DFT results

Task: estimate the r²SCAN result for AlZnLa (space group Pnma, #62).
Answer: permittivity at 633 nm (ε1) 1.2 and permittivity at 633 nm (ε2) 26

Task: estimate the r²SCAN result for BiAu2Ag (space group P4/mmm, #123).
Answer: permittivity at 633 nm (ε1) -11 and permittivity at 633 nm (ε2) 24